Simulation summary

Crystal, Space group, Method, Result
Y8Pd2Cu, C2/m, r²SCAN, NN Y–Pd separation 2.78 Å; NN Y–Cu separation 2.98 Å
hexagonal AlCo3Hf2, P6_3/mmc, r²SCAN, NN Co–Al separation 2.42 Å; NN Hf–Co separation 2.74 Å
rhombohedral MnBeK2Cl6, R32, r2SCAN+U+rVV10, NN Be–Cl separation 1.93 Å; NN Mn–Cl separation 2.29 Å; NN K–Cl separation 3.04 Å
monoclinic BiRhMg4, C2/c, r²SCAN, NN Mg–Rh separation 2.61 Å; NN Mg–Bi separation 3.01 Å
CaLaY2Sb4, P2/m, r2SCAN+rVV10, NN Y–Sb separation 3.10 Å; NN Ca–Sb separation 3.21 Å; NN La–Sb separation 3.22 Å
rhombohedral NpPbLi2O6, R3, r²SCAN, NN Li–O separation 1.97 Å; NN Np–O separation 2.06 Å; NN Pb–O separation 2.15 Å
Ba3Bi2ZnO9, P-3m1, r²SCAN, NN Bi–O separation 2.06 Å; NN Zn–O separation 2.09 Å; NN Ba–O separation 2.93 Å
trigonal AcSrRbCl6, P-31c, r2SCAN+rVV10, NN Ac–Cl separation 2.89 Å; NN Sr–Cl separation 2.89 Å; NN Rb–Cl separation 3.26 Å
triclinic C12H10ClIN2, P-1, r2SCAN+rVV10, NN C–H separation 1.08 Å; NN C–N separation 1.29 Å; nearest-neighbour C–C distance 1.38 Å; NN C–Cl separation 1.73 Å; NN H–I separation 2.90 Å
monoclinic ordered Cs0.2Na0.8Br, C2/m, r2SCAN+rVV10, NN Na–Br separation 2.86 Å; NN Cs–Br separation 3.49 Å
Y6Al7, R-3m, r²SCAN, nearest-neighbour Al–Al distance 2.80 Å; nearest-neighbour Y–Y distance 3.08 Å
monoclinic K2Fe3(P2O7)2·2H2O, P2_1/c, r2SCAN+U, NN H–O separation 0.98 Å; NN P–O separation 1.50 Å; NN Fe–O separation 2.03 Å; NN K–O separation 2.72 Å